HSE06 gives ZrCoGe [P4/nmm] a unit cell volume of 92.64 Å³, a number of atoms in the cell of 6 and a volume per atom of 15.44 Å³.
r²SCAN predicts that Ac6AgIn2 [P-62m] has a unit cell volume of 340.6 Å³ and a number of formula units Z of 1.